When Ag3TlZrS4 in P-43m is calculated with WC (remark: doubtful: it includes the strain energy of another functional's geometry), the formation energy is -0.57 eV per atom. When SmPd2Al3 in P6/mmm is calculated with r²SCAN, the phonon energy below which half of the resistivity at 77 K lies is 13 meV. We ran r2SCAN+rVV10 on C13H16O4S2 in P2_1 and found that its mean Bader basin volume (C) is 10.4 Å³, its mean Bader basin volume (H) is 6.4 Å³, its mean Bader basin volume (O) is 19.0 Å³ and its mean Bader basin volume (S) is 6.8 Å³. When Sc3Rh4In in R-3m is calculated with r²SCAN, the resistivity at 300 K (a) is 19 μΩ cm and the resistivity at 300 K (c) is 16 μΩ cm. We ran r²SCAN on TmAu in Cmcm and found that its shear modulus is 16.5 GPa, its Young's modulus is 46.8 GPa, its Poisson ratio is 0.42, its density is 13.5 g/cm³, its hydrostatic bulk modulus is 96.3 GPa and its universal anisotropy index is 34. We ran r²SCAN on Hf2Pt9Sb in P4/mmm and found that its field gradient's asymmetry (Hf) is 0.00, its field gradient Vzz (Sb) is 6.80 ×10²¹ V/m² and its field gradient's asymmetry (Sb) is 0.00. We ran r²SCAN on Ba3Rh7P2 in R-3m and found that its plasma frequency is 3.04 eV, its rms Fermi velocity is 3.25 ×10⁵ m/s, its resistivity times mean free path is 18.9 ×10⁻¹⁶ Ω m², its lowest plasma frequency is 2.88 eV, its highest plasma frequency is 3.34 eV and its resistivity times mean free path along best axis is 15.1 ×10⁻¹⁶ Ω m². We ran r²SCAN on Co4MnS8 in C2/m and found that its formation energy is -0.53 eV per atom. We ran r2SCAN+rVV10 on C8H9NO2 in P2_1/c and found that its mean Bader basin volume (C) is 9.7 Å³, its mean Bader basin volume (H) is 5.5 Å³, its mean Bader basin volume (O) is 15.3 Å³ and its mean Bader basin volume (N) is 13.5 Å³. We ran r2SCAN+rVV10 on ZnScTe in R-3m and found that its colour CIELAB (L*) is 65, its colour CIELAB (a*) is 1, its colour CIELAB (b*) is -3 and its colour CIELAB (C*) is 3. We ran r²SCAN on Ba2ScInO6 in Fm-3m and found that its site moments (O) is 0.33 μB. We ran GGA-PBEsol on the La2PtPd2(001) surface in Immm (12.1 Å thin film) and found that its surface energy is 1.44 J/m². We ran a learned potential, on slabs that it relaxed and DFT didn't on Y2O2(O2) in C2/m and found that its mean surface energy of the equilibrium shape, from slabs that a learned potential relaxed and DFT didn't is 1.16 J/m², its share of the equilibrium shape on its main form of face, from slabs that a learned potential relaxed and DFT didn't is 57 %, its flatness of the equilibrium shape, from slabs that a learned potential relaxed and DFT didn't is 1.01, its elongation of the equilibrium shape, from slabs that a learned potential relaxed and DFT didn't is 1.125 and its sphericity of the equilibrium shape, from slabs that a learned potential relaxed and DFT didn't is 0.85. We ran r2SCAN with HSE06 band edges on Fe_{Zn} in Sr9Cu2Zn4O14 in C2/m (most favourable growth environment for this defect, position 4i, (x, y, z) = (0.39, 0, 0.8)) and found that its formation energy with Fermi level in mid gap is 0.41 eV. We ran r2SCAN+rVV10 on AgHgGaBr4 in I-4 and found that its nearest neighbours (Ga–Br) is 2.35 Å, its nearest neighbours (Ag–Br) is 2.83 Å and its nearest neighbours (Ag–Hg) is 2.83 Å. When unstrained Al4C3 (R-3m) is measured, the band gap is 2.0 eV (approximate value). When rhombohedral Al4C3 ((10-10)-plane biaxial strain: -3%) is calculated with DD-r2SCANH, the calculated band gap is 2.03 eV. When SrNiOsO6 in P312 is calculated with r2SCAN+U, the electron mass (in the ab plane) is 0.69 m_e and the electron mass (along c) is 1.2 m_e. We ran r2SCAN shifted to the HSE06 gap on Na2LiCdCl5 in Cmc2_1 and found that its onset of direct absorption at 1 per μm is 5.49 eV, its calculated onset above band gap is 0.35 eV, its onset of direct absorption at 10 per μm is 5.91 eV, its direct absorption at 589 nm is 0.00 per μm and its efficiency of an ideal solar cell 0.5 μm thick by direct absorption is 0.0 %. When ordered HfPdCuIn0.5Ga0.5 in P-4m2 is calculated with r²SCAN, the quadrupole coupling size (Cu) is 2.86 MHz, the highest NQR line (Cu) is 1.56 MHz, the field gradient Vzz (In) is 0.48 ×10²¹ V/m², the field gradient's asymmetry (In) is 0.00, the quadrupole coupling size (In) is 8.90 MHz and the highest NQR line (In) is 1.48 MHz. When hole carriers in Li2TiF6 in P4_2/mnm is calculated with HSE06 + SOC, the Seebeck coefficient at 300 K (doping 1e+18 per cm³) is 657 μV/K, the Seebeck coefficient at 300 K (doping 1e+19 per cm³) is 459 μV/K, the Seebeck coefficient at 300 K (doping 1e+20 per cm³) is 264 μV/K and the Seebeck coefficient at 300 K (doping 1e+21 per cm³) is 98 μV/K. We ran HSE on Ag3Mn3VS8 in R-3m and found that its calculated gap of one spin is 2.42 eV. We ran HSE06 + SOC on ordered CdSnAs1.5P0.5 in C2 and found that its undoped Seebeck coefficient (300 K) is -641 μV/K, its undoped Seebeck coefficient (600 K) is -328 μV/K and its undoped Seebeck coefficient (900 K) is -211 μV/K. We ran r2SCAN+rVV10 on orthorhombic PdSe2 and found that its bulk over shear modulus is 2.03, its longitudinal sound speed is 3.36 km/s, its transverse sound speed is 1.83 km/s, its mean sound speed is 2.04 km/s, its Debye temperature is 218 K and its minimum lattice thermal conductivity is 0.50 W/(m K). When the Ag2Se3(010) surface in Fdd2 is calculated with r2SCAN+rVV10, the surface ionization energy is 4.80 eV.